DFT results

Formula, Symmetry, Method, Result
zinc-blende GaAs, -, PET-OMAD-S+D3(BJ) (machine-learned potential), unit-cell volume 176.0 Å³; number of formula units Z 4
Cd5Hg2STe6, Cm, Stillinger-Weber (force field), unit-cell volume (28 atoms) 909.1 Å³